According to r2SCAN+SOC, SmSF (P4/nmm, no. 129) has an undoped electrical conductivity over relaxation time along the a axis at 900 K of 0.00049 ×10¹⁸ per Ω m s and an intrinsic σ/τ along c at 900 K of 0.00014 ×10¹⁸ per Ω m s.
According to r2SCAN+SOC, HoB₂C₂ (P4/mbm, no. 127) (remark: The undoped crystal's own electrons and holes change the coefficient by 10 μV/K or more up to 10²¹ per cm³ at 300 K, up to 10²¹ at 600 K and up to 10²¹ at 900 K, and the second set's often at heavier doping and lower temperature too. Those values, of which some even have their sign reversed, hang on the overlap, and on giving electrons and holes the same relaxation time. r2SCAN can close a real gap. In the DFT code and without spin-orbit coupling, HSE06 gives these bands no gap) has an undoped electrical conductivity over relaxation time along the a axis at 300 K of 570 ×10¹⁸ per Ω m s, an undoped electrical conductivity over relaxation time along the a axis at 600 K of 570 ×10¹⁸ per Ω m s, an undoped electrical conductivity over relaxation time along the a axis at 900 K of 570 ×10¹⁸ per Ω m s, an intrinsic σ/τ along c at 300 K of 580 ×10¹⁸ per Ω m s, an intrinsic σ/τ along c at 600 K of 570 ×10¹⁸ per Ω m s and an intrinsic σ/τ along c at 900 K of 560 ×10¹⁸ per Ω m s.
At the r2SCAN+SOC level, BiScO₄ (Cmmm, no. 65) (remark: The undoped crystal's own electrons and holes change the coefficient by 10 μV/K or more up to 10¹⁹ per cm³ at 900 K, and the second set's often at heavier doping and lower temperature too. Those values, of which some even have their sign reversed, hang on the gap, and on giving electrons and holes the same relaxation time. r2SCAN usually makes a gap too narrow. HSE06 gives these bands a gap of 1.80 eV) shows an undoped electrical conductivity over relaxation time along the a axis at 600 K of 0.0030 ×10¹⁸ per Ω m s, an undoped electrical conductivity over relaxation time along the a axis at 900 K of 0.071 ×10¹⁸ per Ω m s, a σbb/τ at zero doping and T = 600 K of 0.0020 ×10¹⁸ per Ω m s, a σbb/τ at zero doping and T = 900 K of 0.045 ×10¹⁸ per Ω m s, an intrinsic σ/τ along c at 600 K of 0.0021 ×10¹⁸ per Ω m s and an intrinsic σ/τ along c at 900 K of 0.050 ×10¹⁸ per Ω m s.
At the HSE06+SOC level, BiSbTe (Pnma, no. 62) shows an undoped electrical conductivity over relaxation time along the a axis at 300 K of 7.1 ×10¹⁸ per Ω m s, an undoped electrical conductivity over relaxation time along the a axis at 600 K of 12 ×10¹⁸ per Ω m s, an undoped electrical conductivity over relaxation time along the a axis at 900 K of 19 ×10¹⁸ per Ω m s, a σbb/τ at zero doping and T = 300 K of 12 ×10¹⁸ per Ω m s, a σbb/τ at zero doping and T = 600 K of 22 ×10¹⁸ per Ω m s and a σbb/τ at zero doping and T = 900 K of 34 ×10¹⁸ per Ω m s.
According to r2SCAN+SOC, Ba4As2S (I-42d) has an undoped electrical conductivity over relaxation time along the a axis at 900 K of 0.0014 ×10¹⁸ per Ω m s and an intrinsic σ/τ along c at 900 K of 0.0016 ×10¹⁸ per Ω m s.
At the r2SCAN+SOC level, Ag2GaAlSe4 (I-4) shows an undoped electrical conductivity over relaxation time at 900 K of 0.0021 ×10¹⁸ per Ω m s.
At the r2SCAN+SOC level, ScPtP (Pnma) (remark: The undoped crystal's own electrons and holes change the coefficient by 10 μV/K or more up to 10²⁰ per cm³ at 300 K, up to 10²¹ at 600 K and up to 10²¹ at 900 K, and the second set's often at heavier doping and lower temperature too. Those values, of which some even have their sign reversed, hang on the overlap, and on giving electrons and holes the same relaxation time. r2SCAN can close a real gap. HSE06 gives these bands no gap) shows an undoped electrical conductivity over relaxation time along the a axis at 300 K of 19 ×10¹⁸ per Ω m s, an undoped electrical conductivity over relaxation time along the a axis at 600 K of 21 ×10¹⁸ per Ω m s, an undoped electrical conductivity over relaxation time along the a axis at 900 K of 24 ×10¹⁸ per Ω m s, a σbb/τ at zero doping and T = 300 K of 23 ×10¹⁸ per Ω m s, a σbb/τ at zero doping and T = 600 K of 27 ×10¹⁸ per Ω m s and a σbb/τ at zero doping and T = 900 K of 33 ×10¹⁸ per Ω m s.
At the r2SCAN+SOC level, BaAg₂SiSe₄ (I-42m, no. 121) (remark: The undoped crystal's own electrons and holes change the coefficient by 10 μV/K or more up to 10¹⁸ per cm³ at 900 K, and the second set's often at heavier doping and lower temperature too. Those values hang on the gap, and on giving electrons and holes the same relaxation time. r2SCAN usually makes a gap too narrow. HSE06 gives these bands a gap of 1.21 eV) shows an undoped electrical conductivity over relaxation time along the a axis at 600 K of 0.0029 ×10¹⁸ per Ω m s, an undoped electrical conductivity over relaxation time along the a axis at 900 K of 0.052 ×10¹⁸ per Ω m s, an intrinsic σ/τ along c at 600 K of 0.0016 ×10¹⁸ per Ω m s and an intrinsic σ/τ along c at 900 K of 0.028 ×10¹⁸ per Ω m s.
According to r2SCAN+SOC, 4H-ZnSe (P63mc) has an undoped electrical conductivity over relaxation time at 900 K of 7.2e-05 ×10¹⁸ per Ω m s.
At the r2SCAN+SOC level, BiRhSe (P2₁3, no. 198) (remark: The undoped crystal's own electrons and holes change the coefficient by 10 μV/K or more up to 10¹⁸ per cm³ at 300 K, up to 10¹⁹ at 600 K and up to 10²⁰ at 900 K, and the second set's often at heavier doping and lower temperature too. Those values hang on the gap, and on giving electrons and holes the same relaxation time. r2SCAN usually makes a gap too narrow. HSE06 gives these bands a gap of 0.54 eV) shows an undoped electrical conductivity over relaxation time at 300 K of 0.012 ×10¹⁸ per Ω m s, an undoped electrical conductivity over relaxation time at 600 K of 0.76 ×10¹⁸ per Ω m s and an undoped electrical conductivity over relaxation time at 900 K of 3.7 ×10¹⁸ per Ω m s.
At the HSE06+SOC level, SnSe₂ (Fd-3m, no. 227) shows an undoped electrical conductivity over relaxation time at 600 K of 0.0028 ×10¹⁸ per Ω m s and an undoped electrical conductivity over relaxation time at 900 K of 0.097 ×10¹⁸ per Ω m s.
At the r2SCAN+SOC level, CdGaPS (R3m) shows an undoped electrical conductivity over relaxation time at 900 K of 0.00016 ×10¹⁸ per Ω m s.
At the HSE06+SOC level, ScSe₂ (C2/m, no. 12) shows an undoped electrical conductivity over relaxation time at 900 K of 0.00011 ×10¹⁸ per Ω m s.
At the r2SCAN+SOC level, SrCa₂BN₃ (P4/mmm, no. 123) (remark: The undoped crystal's own electrons and holes change the coefficient by 10 μV/K or more up to 10¹⁹ per cm³ at 600 K and up to 10¹⁹ at 900 K, and the second set's often at heavier doping and lower temperature too. Those values, of which some even have their sign reversed, hang on the gap, and on giving electrons and holes the same relaxation time. r2SCAN usually makes a gap too narrow. HSE06 gives these bands a gap of 0.87 eV) shows an undoped electrical conductivity over relaxation time along the a axis at 300 K of 0.00028 ×10¹⁸ per Ω m s, an undoped electrical conductivity over relaxation time along the a axis at 600 K of 0.067 ×10¹⁸ per Ω m s, an undoped electrical conductivity over relaxation time along the a axis at 900 K of 0.51 ×10¹⁸ per Ω m s, an intrinsic σ/τ along c at 300 K of 0.00023 ×10¹⁸ per Ω m s, an intrinsic σ/τ along c at 600 K of 0.054 ×10¹⁸ per Ω m s and an intrinsic σ/τ along c at 900 K of 0.41 ×10¹⁸ per Ω m s.
At the HSE06+SOC level, NiN₂Se₂ (C2/m, no. 12) shows an intrinsic σ/τ along the most conductive axis at 300 K of 0.037 ×10¹⁸ per Ω m s, an intrinsic σ/τ along the most conductive axis at 600 K of 1.6 ×10¹⁸ per Ω m s, an intrinsic σ/τ along the most conductive axis at 900 K of 6.1 ×10¹⁸ per Ω m s, a second-highest principal conductivity over scattering time at 300 K without doping of 0.036 ×10¹⁸ per Ω m s, a second-highest principal conductivity over scattering time at 600 K without doping of 1.5 ×10¹⁸ per Ω m s and a second-highest principal conductivity over scattering time at 900 K without doping of 5.8 ×10¹⁸ per Ω m s.
According to HSE06+SOC, SrAuScSe3 (P21/m) has an electrical conductivity divided by relaxation time (undoped, third-best conducting axis, 300 K) of 1.7e-05 ×10¹⁸ per Ω m s, an electrical conductivity divided by relaxation time (undoped, third-best conducting axis, 600 K) of 0.0040 ×10¹⁸ per Ω m s and an electrical conductivity divided by relaxation time (undoped, third-best conducting axis, 900 K) of 0.028 ×10¹⁸ per Ω m s.